compound & symmetry & case & functional & remark & result \\
\hline
B₄Ho₂NiO₁₀ & P2₁/c & - & r2SCAN+U & - & bulk modulus divided by modulus of rigidity 1.65; longitudinal acoustic velocity 7.73 km s⁻¹; transverse sound velocity 4.47 km s⁻¹; average elastic wave velocity v_m 4.97 km s⁻¹; Debye temperature θ_D 713 K; minimum phonon thermal conductivity 2.2 W/(m K) \\
CdTeS (S content 74.3%) & F4̄3m & random alloy & r2SCAN+rVV10 & - & average cadmium–tellurium nearest-neighbour (NN) separation 2.79 angstrom; average cadmium–sulfur nearest-neighbour (NN) separation 2.55 angstrom \\
La₂PS & R3̄m & - & r2SCAN+rVV10 & - & main component V_zz of the EFG tensor at S -0.64 ×10²¹ V/m²; η_Q(S) 0.00; magnitude of C_Q(S) 1.08 MHz; highest zero-field quadrupole resonance frequency of the S nuclei 0.539 MHz \\
F₆SrZn₂(112̄0) slab & P3̄1m & slab thickness = 10.6 Å & HSE06 & - & surface electron affinity χ 2.7 eV \\
Cs₂HgSiTe₆Zn₂(001) slab & C2/c & - & r2SCAN+rVV10 & - & surface ionisation energy 4.1 eV \\
O₄TaTi & I4₁md & - & r2SCAN+U & - & upper limit of the phonon spectrum 849 cm⁻¹; centroid of the phonon DOS 371 cm⁻¹; θ_D (from mean phonon frequency) 711 K; widest phononic band gap 29 cm⁻¹; E_ZPE 68.9 meV atom⁻¹; specific isochoric heat capacity c_v at T = 298 K 0.385 J g⁻¹ K⁻¹ \\
GaO (gallium monoxide) & Imm2 & - & SG4 & without LO-TO splitting & highest optical phonon frequency at Γ 615 cm⁻¹ \\
NiO₆TeTl & P4₂nm & - & r2SCAN+U & - & energy separation to the next valence band of the same spin 0.04 eV \\